Task: estimate the DFT (r2SCAN) result for NiCrSi2 [P21].
Answer: unit-cell volume (Z = 4) 184.6 Å³ and volume per atom 11.54 Å³

Q: What does DFT (PBE) give for FeScSi [Pnma]?
A: The unit-cell volume (12 atoms) is 176.3 Å³ and the volume per atom is 14.69 Å³.

Q: What does DFT (r2SCAN) give for Ag3PdSc4 [P4/mmm]?
A: The unit-cell volume (8 atoms) is 155.1 Å³.

Task: estimate the DFT (r2SCAN) result for GaInY2N4 [Amm2].
Answer: unit-cell volume 252.0 Å³ and number of formula units Z 2

Q: What does DFT (r2SCAN) give for SnRuPr [Pnma]?
A: The unit-cell volume is 275.2 Å³, the number of formula units Z is 4 and the volume per atom is 22.93 Å³.

Task: estimate the DFT (r2SCAN) result for SnPdMg6 [P4/mmm].
Answer: unit-cell volume (Z = 1) 160.7 Å³ and volume per atom 20.09 Å³

Task: estimate the DFT (PBE) result for diamond cubic tin.
Answer: unit-cell volume 294.9 Å³ and number of atoms in the cell 8

Task: estimate the DFT-LDA result for RhNiMg4 [P2/m].
Answer: unit-cell volume (6 atoms) 96.72 Å³ and volume per atom 16.12 Å³

Q: What does DFT (r2SCAN) give for AlGaMn [P4/mmm]?
A: The unit-cell volume (Z = 2) is 90.84 Å³.

Task: estimate the DFT (r2SCAN) result for Bi2SnTi6 [P-62m].
Answer: unit-cell volume 178.4 Å³ and number of formula units Z 1

Task: estimate the PET-MAD-S 1.6 (machine-learned potential) result for Ir4CuZnGa2 [P4/mmm].
Answer: unit-cell volume 107.4 Å³ and number of atoms in the cell 8

Task: estimate the DFT (r2SCAN) result for Ni3PdGe2Si2 [Pm].
Answer: unit-cell volume (8 atoms) 106.8 Å³

Q: What does SevenNet-l3i5 (machine-learned potential) give for CrMnBi2 [Pnnm]?
A: The unit-cell volume is 184.0 Å³ and the number of atoms in the cell is 8.

Task: estimate the DFT (PBEsol) result for Tl2CaI4 [C2/m].
Answer: unit-cell volume (Z = 2) 560.8 Å³ and volume per atom 40.06 Å³

Task: estimate the DFT (PBEsol) result for Al8P3NAs4 [R3m].
Answer: unit-cell volume (hexagonal axes, 48 atoms) 959.6 Å³

Q: What does WC give for Mo2WTaAs4 [P-6m2]?
A: The unit-cell volume is 162.4 Å³, the number of formula units Z is 1 and the volume per atom is 20.30 Å³.

Q: What does DFT (PBEsol) give for RuNb2 [I4/mmm]?
A: The unit-cell volume (Z = 2) is 97.10 Å³.

Q: What does DFT-LDA give for AgHgPS4 [Pc]?
A: The unit-cell volume is 282.9 Å³ and the number of atoms in the cell is 14.

Q: What does GFN1-xTB (tight binding) give for Al5P2As2Bi [R3m]?
A: The unit-cell volume (hexagonal axes, 30 atoms) is 724.0 Å³ and the volume per atom is 24.13 Å³.

Task: estimate the revPBE+D3(BJ) result for GeSi4C4Sn [R3m].
Answer: unit-cell volume (hexagonal axes) 383.4 Å³, number of atoms in the cell 30 and volume per atom 12.78 Å³

Q: What does DFT (r2SCAN) give for Co2Fe3Y [Cmmm]?
A: The unit-cell volume (12 atoms) is 172.9 Å³.

Q: What does MACE-MPA-0 (machine-learned potential) give for CuIrW2 [I4/mmm]?
A: The unit-cell volume (Z = 2) is 116.5 Å³.

Q: What does DFT (r2SCAN) give for HgSc4Si4 [Pmmn]?
A: The unit-cell volume is 332.8 Å³ and the number of formula units Z is 2.

Q: What does MACE-MPA-0 (machine-learned potential) give for OsK2Cl3Br3 [Fmm2]?
A: The unit-cell volume is 1110 Å³, the number of formula units Z is 4 and the volume per atom is 30.84 Å³.

Task: estimate the DFT (r2SCAN) result for V2Ti2Li3O8 [C2/m].
Answer: unit-cell volume (Z = 2) 287.7 Å³ and volume per atom 9.590 Å³

Q: What does DFT (r2SCAN) give for CuBaO6I [P312]?
A: The unit-cell volume (Z = 1) is 133.8 Å³.

Q: What does PET-OMAD-S (machine-learned potential) give for Zn2Ag2SrBa [P-3m1]?
A: The unit-cell volume is 158.1 Å³ and the number of formula units Z is 1.

Q: What does DFT (r2SCAN) give for Co8P [Cmmm]?
A: The unit-cell volume (Z = 2) is 198.7 Å³.

Task: estimate the DFT (PBE) result for hexagonal lithium antimonide [P63/mmc].
Answer: unit-cell volume (8 atoms) 160.8 Å³

Q: What does r2SCAN+rVV10 give for LiOH·2H2O [Cm]?
A: The unit-cell volume is 128.3 Å³, the number of formula units Z is 2 and the volume per atom is 7.130 Å³.

Task: estimate the DFT (PBE) result for Tl3AuNa4 [P-4m2].
Answer: unit-cell volume 208.1 Å³ and number of atoms in the cell 8

Q: What does DFT (r2SCAN) give for AlGa3N4 [P63mc]?
A: The unit-cell volume is 178.1 Å³ and the number of formula units Z is 2.